Simulation summary

Calculations on Ba2NbMoN5 (Cmc2_1, no. 36) with r²SCAN yield a modulus of rigidity of 35.5 GPa, a Young's modulus of elasticity of 94.1 GPa, a Poisson's coefficient ν of 0.32, a crystallographic density Dx of 5.87 g/cm3, a hydrostatic bulk modulus of 87.9 GPa and a Ranganathan–Ostoja-Starzewski anisotropy index of 2.0.

Calculations on VMn6Ge (P4/mmm) with r²SCAN yield a magnitude of CQ(Ge) of 2.92 MHz and a highest Ge NQR frequency of 0.487 MHz.

With r2SCAN with HSE06 band edges, we obtain for Ba on Sr's site in rock-salt SrO (Fm-3m) a transition level ε(+1/0) measured from the VBM of 0.56 eV and a transition level ε(+1/0) measured down from the CBM of 4.24 eV.

Calculations on RbVO2(SO4)·3H2O (P2_1, no. 4) with r²SCAN yield a maximum thickness-shear electromechanical coupling coefficient k² of 4.1 %, a maximum e31,f of 0.22 C m⁻² and a maximum harvesting FOM (e31,f)²/(ε_0ε_r) of 1.0 GPa.